DFT results

ZnTe (P63mc), zinc self-interstitial (Zn(i)); r2SCAN+rVV10 with HSE06 band edges (remark: further charges may be stable); emission FWHM at 300 K for electron capture in charge state +1: 0.21 eV
CaGaNbO5 (C2/c); r2SCAN; electron effective mass for density of states calculations: 1.0 m_e; conduction band effective density of states N_c at 300 K: 2.7e+19 per cm³; CB1–CB2 separation: 0.20 eV; hole eff. mass: 3.1 m_e; effective hole mass for density of states calculations: 5.1 m_e; effective density of states in the valence band at 300 K: 2.9e+20 per cm³
Cr5NiPt2N2 (I4/mmm); PBEsol+DMFT; largest long-lived d-shell local moment in the paramagnetic state: 2.690 μ_B; maximum instantaneous local moment of a d shell: 3.144 μ_B
SrMg2 (Imma); r2SCAN; bare intraband plasma frequency ħω_p: 4.15 eV; minimum unscreened ħω_p over polarizations: 3.93 eV; lowest-energy plasmon: 9.33 eV; plasmonic quality factor −ε_1/ε_2 at 633 nm: 1.9; solar absorptance α_s (opaque): 24 %; luminous transmittance of a 10 nm thick film: 45 %
Ti3O (P312); r2SCAN; number of 3d electrons per titanium atom in filled states: 2.8; occupied Ti 3d band center relative to the Fermi level: -1.48 eV; number of 2p electrons per oxygen atom in filled states: 4.9; occupied O 2p band center relative to the Fermi level: -7.43 eV
BaRh2In2 (Fddd); r2SCAN; average Bader charge of Ba: 1.30 e; average Bader charge of Rh: -0.86 e; average Bader charge of In: 0.21 e
Sm3AgSiS7 (P63), at 600 K; r2SCAN; 50% quantile of the κ_L-weighted phonon frequency distribution for a 100 nm grain size: 46 cm^-1; 90% quantile of the κ_L-weighted phonon frequency distribution for a 100 nm grain size: 105 cm^-1
HfZnAl (P-6m2); r2SCAN; average interband dielectric loss factor ε″ over the 800–2500 nm band: 21